Calculations on RbPb<sub>2</sub>F<sub>5</sub> (space group #71) with r2SCAN+rVV10 yield a total spin moment of 0.00 μB/formula unit.
With r2SCAN+rVV10, we obtain for Hf5Sb3 (space group Pnma) a total magnetic moment of 0.00 μB/formula unit.
With PBE+U, we obtain for Cd<sub>3</sub>Cr<sub>2</sub>Si<sub>4</sub>O<sub>14</sub> (space group #5) (remark: another spin order may be lower) a total magnetic moment of 6.00 μB/formula unit.
Calculations on PtGeSe (space group #29) with DFT (r2SCAN) yield a net moment per formula unit of 0.00 μB.
With DFT (r2SCAN), we obtain for K2Li4SrGe8Si16P24 (space group P4/m) a net magnetic moment per formula unit of 0.00 μB.
With GAM, we obtain for TaTiFe<sub>4</sub> (space group #216) (remark: doubtful) a total magnetic moment of 7.83 μB/formula unit.
With DFT (PBEsol), we obtain for VCd<sub>3</sub> (space group #221) (remark: another spin order may be lower) a total spin moment per formula unit of 2.57 μB.
Calculations on KGaS<sub>2</sub> (potassium gallium disulfide) (space group #122) with DFT (PBE) yield a magnetic moment of 0.00 μB per formula unit.
With r2SCAN0, we obtain for RaBa<sub>2</sub>Cl<sub>6</sub> (space group #189) a net moment per formula unit of 0.00 μB.
With r2SCAN+rVV10, we obtain for Na<sub>2</sub>Zr<sub>6</sub>C<sub>5</sub> (space group #164) (remark: the magnetic order is undecided) a magnetic moment per formula unit of 1.56 μB.
Calculations on K<sub>5</sub>NaMnCl<sub>8</sub> (space group #71) with DFT (PBEsol) (remark: another spin order may be lower) yield a magnetic moment of 5.00 μB/formula unit.
Calculations on CsMn<sub>2</sub>SnCl<sub>8</sub> (space group #147) with r2SCAN+U+rVV10 yield a magnetic moment of 9.0 μB/formula unit.
With hybrid DFT (HSE06), we obtain for CoCu8 (space group I4/mmm) (remark: other calculations of this phase find no net moment) a magnetic moment of 1.89 μB per formula unit.
Calculations on CaCoRu2B2 (space group Cmmm) with DFT (r2SCAN) (remark: the magnetic order is undecided) yield a total spin moment per formula unit of 1.78 μB.
With DFT (r2SCAN), we obtain for HfMnRuPt (space group F-43m) a magnetic moment of 4.9 μB/formula unit.
Calculations on La<sub>4</sub>Ni<sub>3</sub>Ir (space group #25) with DFT (r2SCAN) yield a total magnetic moment per formula unit of 0.00 μB.